Computed values

orthorhombic copper zinc silicon selenide, Se 3d5/2 core level
functional: hybrid DFT (HSE06)
core-level binding energy referenced to the VBM: 53.59 eV

Ba₂WO₅ (Pnma), O 1s core level
functional: hybrid DFT (HSE06)
core-level binding energy referenced to the VBM: 526.45 eV